r²SCAN+rVV10 run on SnIrS4 (Pbcm, #57) finished: heat of formation = -0.51 eV per atom
r²SCAN run on Cs2CuPdCl5 (P4/mmm, #123) finished: atomic volume = 27.4 Å3/atom